Sc2PtSi2 (C2/m) by HSE06 => size of the largest magnetic moment inside any scandium atomic sphere 0.22 μB
Ba2Cu2CrF12 (P-1) by HSE06 => size of the largest magnetic moment inside any chromium atomic sphere 2.35 μB, size of the largest magnetic moment inside any copper atomic sphere 1.04 μB, size of the largest magnetic moment inside any fluorine atomic sphere 0.14 μB
Cs2KMgF6 (Fm-3m) by HSE06 => size of the largest magnetic moment inside any fluorine atomic sphere 0.17 μB
Fe2IrBr8 (Cm, monoclinic) by HSE06 => size of the largest magnetic moment inside any iron atomic sphere 3.88 μB, size of the largest magnetic moment inside any bromine atomic sphere 0.19 μB